Simulation summary

Task: estimate the DFT-HSE06 result for C10H10Br4 [P21/c].
Answer: theoretical least direct gap 3.92 eV and theoretical band gap with spin-orbit coupling 3.78 eV

Task: estimate the DFT-r2SCAN result for Mg4Au5Bi [P4/mmm].
Answer: states at Fermi level with spin-orbit coupling 0.26 per eV per atom

Task: estimate the DFT-r2SCAN result for KAuS5 [Ibam].
Answer: energy of formation -0.41 eV/atom

Task: estimate the DFT-HSE06 result for LiAlTe2 (lithium aluminum ditelluride) [I-42d].
Answer: energy of formation -0.86 eV/atom

Task: estimate the DFT-r2SCAN result for the (10-11) facet of Sc3AlO6 [R-3] (top layer a half-occupied layer of Sc, then O and O, from the bulk band edges).
Answer: surface electron affinity 1.04 eV

Task: estimate the DFT-HSE06 result for Na2ScRuO6 [I4/mmm].
Answer: theoretical band gap 0.00 eV

Task: estimate the DFT-HSE06 result for CoNiAgCu [Pmm2] (uniaxial strain ε = -1% along [001]).
Answer: theoretical band gap 0.00 eV

Q: What does DFT-r2SCAN give for SrLa2TiO6 [R-3]?
A: The lowest optical phonon at the zone centre (negative if imaginary) is 99.74 cm⁻¹, the mean electronic relative permittivity is 4.620, the long-wavelength refractive index (mean over directions) is 2.149 and the birefringence (extraordinary less ordinary index) is -0.030.

Q: What does r²SCAN + spin-orbit coupling give for electron carriers in BaSr2As2 [P-3m1]?
A: The Seebeck coefficient at 300 K (doping 1e+18 per cm³) is -551 μV/K, the Seebeck coefficient at 300 K (doping 1e+19 per cm³) is -355 μV/K, the Seebeck coefficient at 300 K (doping 1e+20 per cm³) is -172 μV/K and the Seebeck coefficient at 300 K (doping 1e+21 per cm³) is -59 μV/K.

Task: estimate the r²SCAN with HSE06 band edges result for a calcium self-interstitial in orthorhombic dicalcium silicide (growth conditions giving the lowest defect formation energy) (remark: further charges may be stable).
Answer: formation energy with Fermi level in mid gap 2.17 eV

Task: estimate the DFT-PBEsol result for In6BiSbTe4 [C2/m].
Answer: density 7.318 g/cm³, mean distance to the nearest neighbour 3.037 Å, lattice constant a 22.56 Å, lattice constant b 4.334 Å, lattice constant c 7.529 Å and β of the conventional cell 109.4 °

Task: estimate the DFT-r2SCAN result for TiIrGa2 [Cmcm].
Answer: wavelength (dip in reflectance) 510 nm and reflectance (dip in reflectance) 46 %

Q: What does r²SCAN with HSE06 band edges give for Cu on Nb's site in sulvanite Cu3NbS4 [P-43m]?
A: The transition level above valence band (-1/-2) is 2.22 eV and the transition level below conduction band (-1/-2) is 0.41 eV.

Q: What does DFT-HSE06 give for SrBiAgSe3 [Cmcm]?
A: The volume is 26.5 Å³/atom.

Task: estimate the DFT-PBEsol result for TaNbCN [P-3m1] (on the lattice of TaMoCN).
Answer: resistivity from phonons at 300 K (in the basal plane) 25.08 μΩ cm, resistivity from phonons at 300 K (along c) 64.62 μΩ cm, electron-phonon coupling constant λ 0.632 and electrons' mean free path at 300 K 3.746 nm

Task: estimate the HSE12s result for the (11-20) facet of ordered Ga0.4Al0.6As0.4Sb0.6 [R3m] (film 4.2 angstroms in thickness).
Answer: theoretical smallest direct gap 2.140 eV